r²SCAN predicts that Ir3Si (space group I4/mcm) (at 600 K) has a frequency below which heat is carried (50%) of 84 cm-1 and a frequency below which heat is carried (90%) of 176 cm-1.

r²SCAN gives LaPtSb (space group Cmcm) a volume of 25.5 Å³/atom.

r²SCAN predicts that CaCu₃Ir₄O₁₂ (space group Im3̄) has a field gradient's asymmetry (O) of 0.66, a quadrupole coupling size (O) of 6.66 MHz and a highest NQR line (O) of 1.86 MHz.

rSCAN predicts that TiRu₅CoAl₅ (space group I4̄m2) has a theoretical band gap of 0.00 eV.

r2SCAN+rVV10 predicts that the (101̄0) surface of CaInPTe (space group P6₃mc) (remark: may be polar) has a surface energy of 0.87 J/m2.

HSE predicts that NiSn₃F₉ (space group Cc) has a theoretical band gap of 1.49 eV.

HSE predicts that Br(Te) in alpha-GaGeTe (remark: further charges may be stable) has a transition level above valence band (+1/-1) of 0.83 eV and a transition level below conduction band (+1/-1) of 0.07 eV.

SevenNet-l3i5 (machine-learned potential) predicts that BaAl₂Mn₂O₈ (space group P3̄) has a lowest optical phonon at the zone centre (negative if imaginary) of -60.55 cm⁻¹.

r2SCAN + SOC predicts that V5MnRu2 (space group I4/mmm) has a magnetic anisotropy constant of -0.089 MJ/m³ and a magnetic anisotropy energy of -0.0096 meV per magnetic atom.

r²SCAN predicts that LaPd6Au (space group P4/mmm) has an elastic constant (C11) of 224 GPa, an elastic constant (C12) of 82.0 GPa, an elastic constant (C13) of 120 GPa, an elastic constant (C33) of 169 GPa, an elastic constant (C44) of 48.9 GPa and an elastic constant (C66) of 13.5 GPa.

r²SCAN predicts that Fe2MnGe (space group Fm-3m) has a theoretical band gap of 0.00 eV.

SevenNet-0 (machine-learned potential) predicts that V(Nb)⁰ (site 1 of 2) in TiNb₄WC₄ (space group P1̄) (30-atom supercell, elemental reference states) has a formation energy of 3.38 eV.

GFN1-xTB (tight binding) gives NiPt₃S₄ (space group Fmmm) (remark: doubtful: it relaxed to a cell whose proportions differ from the given one's by over 8%) a volume of 18.0 Å³/atom.

BEEF-vdW predicts that Cu₄BeZnGe₂Se₆Te₂ (space group Pm) (-1.6% (001) biaxial strain) has a volume of 23.1 Å³/atom.

r2SCAN+rVV10 with HSE06 band edges gives a MoₓW₁₋ₓTe₂ (x = 0.75)/SnS₂ van der Waals heterostructure (remark: unreliable, as it has next to no gap) an electron barrier from the lower sheet into the upper of 1.17 eV.

GFN1-xTB (tight binding) gives B₇NAs₆ (space group I4̄m2) a volume of 12.0 Å³/atom.

r²SCAN gives MgCd₂HgS₄ (space group I4̄2m) (-0.5% (001) biaxial strain) a static dielectric constant of 10.2.

HSE03 gives Ag3Zn2Al (space group Cmmm) a density of states within about 0.2 eV of the Fermi level of 0.173 states/eV per atom.

HSE predicts that Ag₂MgGaS₄ (space group I4̄) has a theoretical band gap of 0.00 eV.

r²SCAN predicts that Zr₃Rh₄ (space group R3̄) has a mean Bader basin volume (Zr) of 13.0 Å³ and a mean Bader basin volume (Rh) of 20.1 Å³.

r²SCAN gives Sr₂YbPaO₆ (space group R3̄m) a quadrupole coupling size (O) of 1.54 MHz and a highest NQR line (O) of 0.458 MHz.

r2SCAN+rVV10 predicts that FrZnBr₃ (space group C2/m) has a field gradient Vzz (Fr) of 7.84 ×10²¹ V/m², a field gradient's asymmetry (Fr) of 0.53, a field gradient Vzz (Zn) of 3.53 ×10²¹ V/m², a field gradient's asymmetry (Zn) of 0.81, a quadrupole coupling size (Zn) of 10.4 MHz and a highest NQR line (Zn) of 2.84 MHz.

r²SCAN predicts that CaZnGa (space group C2/m) has a mean Bader charge (Ca) of 1.35 e, a mean Bader charge (Zn) of -0.56 e and a mean Bader charge (Ga) of -0.79 e.

r2SCAN+rVV10 gives In3Te (space group I4/mmm) an electrons per atom (filled shells, In 5s) of 1.5, a band centre from the Fermi level (filled shells, In 5s) of -4.29 eV, an electrons per atom (filled shells, In 5p) of 1.5, an electrons per atom (filled shells, Te 5s) of 1.8, a band centre from the Fermi level (filled shells, Te 5s) of -11.15 eV and an electrons per atom (filled shells, Te 5p) of 4.2.